First-principles data

[rev-vdW-DF2] LiYO2 [P4/nmm, no. 129]: unit cell volume = 99.10 Å³, number of formula units Z = 2, volume per atom = 12.39 Å³
[r2SCAN] Ga4NAs2Sb [Fmm2, no. 42]: unit cell volume = 654.6 Å³, number of atoms in the cell = 32
[r2SCAN] LAO [P-1, no. 2]: unit cell volume = 455.1 Å³, number of formula units Z = 6, volume per atom = 15.17 Å³
[r²SCAN+rVV10] In5Te6 [R-3m, no. 166]: unit cell volume (hexagonal axes, Z = 3) = 1007 Å³
[MS2] YGa2 [P6/mmm, no. 191]: unit cell volume (Z = 1) = 61.56 Å³
[PET-OMat-S (machine-learned potential)] Si7C [P-43m, no. 215]: unit cell volume (Z = 1) = 140.2 Å³
[PET-OMat-S (machine-learned potential)] SrRu2SiAs [I4mm]: unit cell volume = 191.0 Å³, number of formula units Z = 2
[PBEsol] CsTlTcFCl5 [P42mc, no. 105]: unit cell volume (18 atoms) = 464.7 Å³
[r2SCAN] Ca7ZnZr12O32 [Cm]: unit cell volume (Z = 2) = 1486 Å³, volume per atom = 14.29 Å³
[r²SCAN+rVV10] alpha-SnSe [Pnma]: unit cell volume = 218.5 Å³, number of formula units Z = 4
[LDA] chromium mononitride [P-6m2, no. 187]: unit cell volume (2 atoms) = 15.28 Å³, volume per atom = 7.640 Å³
[r2SCAN] Pd4Si [Cmmm]: unit cell volume = 151.5 Å³, number of atoms in the cell = 10
[rVV10] ZrV2S4Se2 [P-3m1, no. 164]: unit cell volume (9 atoms) = 187.2 Å³, volume per atom = 20.80 Å³
[PBE] Ge2SbVO6 [Amm2, no. 38]: unit cell volume = 339.6 Å³, number of formula units Z = 2
[PBE] CaY2As2Br2 [R-3m, no. 166]: unit cell volume (hexagonal axes) = 644.1 Å³, number of atoms in the cell = 21, volume per atom = 30.67 Å³
[r2SCAN] Ta3Sn2C2 [R-3m]: unit cell volume (hexagonal axes) = 324.2 Å³, number of atoms in the cell = 21
[r2SCAN] Sr5CaIr4O18 [Pc]: unit cell volume (56 atoms) = 796.9 Å³
[PBE+D4] Tl3AlGa2Se5Te [Cm, no. 8]: unit cell volume = 682.0 Å³, number of atoms in the cell = 24, volume per atom = 28.42 Å³
[LDA] Sr2Au3Ga [Pmm2]: unit cell volume (Z = 1) = 142.9 Å³
[PET-MAD-S 1.6+D3(BJ) (machine-learned potential)] Al3GaSb4 [P-43m, no. 215]: unit cell volume = 231.6 Å³, number of formula units Z = 1, volume per atom = 28.94 Å³
[r²SCAN+U] NiFe2(PO4)2 [P21/c, no. 14]: unit cell volume = 295.9 Å³, number of formula units Z = 2
[PBEsol] TiW4 [P-1, no. 2]: unit cell volume (5 atoms) = 77.93 Å³
[PBEsol] KNa2Cu3P2 [R-3m, no. 166]: unit cell volume (hexagonal axes, 24 atoms) = 457.9 Å³
[r²SCAN+rVV10] ZrSb [Fm-3m, no. 225]: unit cell volume (Z = 4) = 197.5 Å³